| Compound | Space group | Method | Result |
|---|---|---|---|
| CaIrSb2 | No. 129 | r2SCAN meta-GGA | optical reflectivity R at 450 nm 43 %; optical reflectivity R at 550 nm 55 %; optical reflectivity R at 633 nm 52 %; optical reflectivity R at 650 nm 55 % |
| Ra2VSe4 | P21/m | r²SCAN+rVV10 | magnetic moment 0.00 μB/atom |